crystal  symmetry  functional  R(450 nm) [%]  R(550 nm) [%]  R(633 nm) [%]  R(650 nm) [%]
rock-salt YbO  -  DFT (r2SCAN)  26  30  35  36
tetragonal Y2Pt3AgGa4  P-4m2  DFT (r2SCAN)  48  54  63  64